At the PET-OMat-S (machine-learned potential) level, orthorhombic ordered CsMgZn3As1.5P1.5 (Fmm2) (Fmm2 site ordering, fraction of unlike pairs = 57%) shows a bulk modulus of 31 GPa. According to r2SCAN meta-GGA, Sc4PdAu3 (Pmmm) has a mean Bader charge (Sc) of 1.65 e, a mean Bader charge (Pd) of -1.54 e and a mean Bader charge (Au) of -1.68 e. At the r2SCAN meta-GGA level, TaVMoRu (P4mm) shows a permittivity at 633 nm (ε1) of -1.0 and a permittivity at 633 nm (ε2) of 35. At the r2SCAN meta-GGA level, the (10-11) facet of hexagonal YNb3S6 (P63/mcm) (terminated by a half layer of Nb over S, S, Nb, S and Y, from the bulk band edges) shows a surface electron affinity of 3.7 eV. At the r2SCAN with HSE06 band edges level, the F(S) defect in rhombohedral MgS (R3m) (site 3a: 0 0 0.53) shows a unpaired electrons (charge +1) of 0.00, a unpaired electrons (charge 0) of 1 and a unpaired electrons (charge -1) of 0.00. According to r2SCAN+rVV10, monoclinic Rb3PmHo2Se6 (C2/m) has an energy of formation of -2.0 eV per atom. At the r2SCAN + spin-orbit coupling level, trigonal Li3YBi2 (P-3m1) (remark: The undoped crystal's own electrons and holes change the coefficient by 10 μV/K or more up to 10²⁰ per cm³ at 300 K, up to 10²⁰ at 600 K and up to 10²⁰ at 900 K, and the second set's often at heavier doping and lower temperature too. Those values, of which some even have their sign reversed, hang on the overlap, and on giving electrons and holes the same relaxation time. r2SCAN can close a real gap. HSE06 gives these bands no gap) shows a undoped Seebeck coefficient with scattering by density of states (300 K) of 39 μV/K, a undoped Seebeck coefficient with scattering by density of states (600 K) of 67 μV/K and a undoped Seebeck coefficient with scattering by density of states (900 K) of 66 μV/K. At the r2SCAN meta-GGA level, hexagonal Ba3V2O3S4 (P63) shows an electrons per atom (filled shells, S 3p) of 5.0 and a band centre from the valence band top (filled shells, S 3p) of -2.71 eV. According to r2SCAN meta-GGA, beta-WB has a resistivity rise at 300 K of 0.40 % per K, a resistivity at 77 K of 1.7 μΩ cm, a resistivity of 8nm wire along best of three axes at 300 K of 19 μΩ cm, a current weighted mean free path at 300 K of 6.2 nm, a Drude lifetime at 300 K of 6.8 fs and an electronic thermal conductivity by Wiedemann Franz at 300 K of 56 W/(m K). At the r2SCAN meta-GGA level, tetragonal Y2HfN3 (I4/mmm) shows a reflectance (450 nm) of 16 %, a reflectance (550 nm) of 4 %, a reflectance (633 nm) of 40 % and a reflectance (650 nm) of 53 %. At the r2SCAN meta-GGA level, the (100) facet of orthorhombic LaSiAs3 (Pna21) (terminated by 2 As over Si) shows a tensile surface stress averaged over directions of 0.7 N/m. At the MACE-MPA-0 (machine-learned potential) level, orthorhombic Ba2SrS3 (Immm) shows a lowest optical phonon at the zone centre (negative if imaginary) of 75.86 cm⁻¹. At the r2SCAN+rVV10 level, monoclinic C8H6Cl3NO (Pc) shows a gap slope with pressure of -167 meV/GPa, a calculated gap slope with log volume of 2.29 eV, a calculated least direct gap slope with log volume of 0.77 eV and a hydrostatic bulk modulus of 13.7 GPa. According to evGW0 from r2SCAN, C4N4Te (P212121) has a least direct gap by evGW0 of 4.12 eV. At the r2SCAN+rVV10 level, CBi2 (P-3) shows an energy of formation of 0.0 eV per atom. At the a fit to the RPA's screening (on r2SCAN's bands) level, tetragonal RbSr2Nb3O10 (P4/mbm) shows an inverse range of the screening of 1.36 Å⁻¹. According to PET-MAD-S 1.6+D3(BJ) (machine-learned potential), a free-standing 2D crystal of orthorhombic At (Cmce) (1-layer-thick film) has a cleavage energy of 0.3 J/m². According to HSE06 + spin-orbit coupling, conduction electrons in rhombohedral ordered MgTe0.5S0.5 (R3m) has a highest power factor over relaxation time (300 K) of 2.0 ×10¹⁰ W/(m K² s), a highest power factor over relaxation time (600 K) of 5.6 ×10¹⁰ W/(m K² s) and a highest power factor over relaxation time (900 K) of 12 ×10¹⁰ W/(m K² s). According to r2SCAN+rVV10, orthorhombic CaLuAgTe3 (Pnma) has a shear modulus of 20 GPa and a Young's modulus of 52 GPa. According to r2SCAN+rVV10, monoclinic Cs2CeSc2S6 (C2/m) has a calculated least direct gap of 1.41 eV. At the r2SCAN meta-GGA level, the (100) surface of half-Heusler ScNiSb (F-43m) (ending in half a plane of Ni over ScSb, from the bulk band edges) shows a surface ionization energy of 3.8 eV. According to r2SCAN+rVV10 with HSE06 band edges, the Se(i) defect in tetragonal CaGa2Se4 (I422) has a unpaired electrons (charge +2) of 0.00, a unpaired electrons (charge +1) of 1, a unpaired electrons (charge 0) of 0.00, a unpaired electrons (charge -1) of 1 and a unpaired electrons (charge -2) of 0.00. At the r2SCAN+rVV10 level, MnSn2Te3 (Pnma) shows a distance to the next valence band of its spin of 0.00 eV. According to r2SCAN+rVV10, monolayer phosphorene on Cr(110) (remark: the sheet didn't stay whole) has a unrelaxed work of separation of 5.94 J/m², a spacing of 1.70 Å, a work function of the contact of 5.00 eV and a change of vacuum level on adding the sheet of -0.717 eV.